Calculated properties

Formula  Space group  System  Functional  Result
IrW₂Ta₃  No. 123  Ir-193 Moessbauer spectrometry  DFT (r2SCAN)  Ir Mössbauer shift δ (w.r.t. Ir metal) 1.37 mm/s
K2TlIrBr6  R-3  193Ir Mössbauer spectrum  r2SCAN+rVV10  Ir Mössbauer shift δ (w.r.t. Ir metal) -2.01 mm/s
IrLaI  No. 164  Ir-193 Moessbauer spectrometry  r2SCAN+rVV10  Ir Mössbauer shift δ (w.r.t. Ir metal) 2.25 mm/s
Ga₃Ir₂Sc₃  No. 189  Ir-193 Moessbauer spectrometry  DFT (r2SCAN)  Ir Mössbauer shift δ (w.r.t. Ir metal) 1.70 mm/s
AlIrLa₄  No. 216  Ir-193 Moessbauer spectrometry  DFT (r2SCAN)  Ir Mössbauer shift δ (w.r.t. Ir metal) 2.82 mm/s
IrRu₄V₅  No. 123  Ir-193 Moessbauer spectrometry  DFT (r2SCAN)  Ir Mössbauer shift δ (w.r.t. Ir metal) 1.00 mm/s
AlZnPtIr  No. 99  Ir-193 Moessbauer spectrometry  DFT (r2SCAN)  Ir Mössbauer shift δ (w.r.t. Ir metal) -0.88 mm/s
AuIrSr₂C  No. 123  Ir-193 Moessbauer spectrometry  DFT (r2SCAN)  Ir Mössbauer shift δ (w.r.t. Ir metal) 1.85 mm/s
AlIr₄MgSc₂  No. 123  Ir-193 Moessbauer spectrometry  DFT (r2SCAN)  Ir Mössbauer shift δ (w.r.t. Ir metal) 0.20 mm/s
Ir₂Ga₄In₁₂O₁₅  No. 34  Ir-193 Moessbauer spectrometry  DFT (r2SCAN)  Ir Mössbauer shift δ (w.r.t. Ir metal) -0.70 mm/s
Y2IrO6  P21/c  193Ir Mössbauer spectrum  DFT (r2SCAN)  Ir Mössbauer shift δ (w.r.t. Ir metal) 1.07 mm/s
TiTaVIr  Pmmm  193Ir Mössbauer spectrum  DFT (r2SCAN)  Ir Mössbauer shift δ (w.r.t. Ir metal) 1.65 mm/s
Zn₃IrSr  No. 12  Ir-193 Moessbauer spectrometry  DFT (r2SCAN)  Ir Mössbauer shift δ (w.r.t. Ir metal) 0.36 mm/s
SnIrPa  No. 216  Ir-193 Moessbauer spectrometry  DFT (r2SCAN)  Ir Mössbauer shift δ (w.r.t. Ir metal) 1.19 mm/s; QS(Ir) 0.00 mm/s
IrRu₂V  No. 38  Ir-193 Moessbauer spectrometry  DFT (r2SCAN)  Ir Mössbauer shift δ (w.r.t. Ir metal) 1.24 mm/s
Nb3Ir2Pt  P4/mmm  193Ir Mössbauer spectrum  DFT (r2SCAN)  Ir Mössbauer shift δ (w.r.t. Ir metal) 1.13 mm/s
Ga₉Ir₂Y₃  No. 71  Ir-193 Moessbauer spectrometry  DFT (r2SCAN)  Ir Mössbauer shift δ (w.r.t. Ir metal) -0.80 mm/s
Ga₆IrY  No. 123  Ir-193 Moessbauer spectrometry  DFT (r2SCAN)  Ir Mössbauer shift δ (w.r.t. Ir metal) 0.30 mm/s
Tl2CaIrO6  P21/c  193Ir Mössbauer spectrum  DFT (r2SCAN)  Ir Mössbauer shift δ (w.r.t. Ir metal) -0.12 mm/s
IrRhY₂  No. 225  Ir-193 Moessbauer spectrometry  DFT (r2SCAN)  Ir Mössbauer shift δ (w.r.t. Ir metal) 1.78 mm/s; QS(Ir) 0.00 mm/s
BaIrSn2Ge  I4mm  193Ir Mössbauer spectrum  DFT (r2SCAN)  Ir Mössbauer shift δ (w.r.t. Ir metal) -0.16 mm/s
Mg2IrSi2  P4/mbm  193Ir Mössbauer spectrum  DFT (r2SCAN)  Ir Mössbauer shift δ (w.r.t. Ir metal) 0.29 mm/s
Na2Li3IrO6  C2/m  193Ir Mössbauer spectrum  DFT (r2SCAN)  Ir Mössbauer shift δ (w.r.t. Ir metal) 1.66 mm/s
IrSnGaS₂  No. 8  Ir-193 Moessbauer spectrometry  DFT (r2SCAN)  Ir Mössbauer shift δ (w.r.t. Ir metal) -0.73 mm/s
IrRhSrP₂  No. 154  Ir-193 Moessbauer spectrometry  DFT (r2SCAN)  Ir Mössbauer shift δ (w.r.t. Ir metal) 0.25 mm/s
IrRh₈  No. 139  Ir-193 Moessbauer spectrometry  DFT (r2SCAN)  Ir Mössbauer shift δ (w.r.t. Ir metal) 0.79 mm/s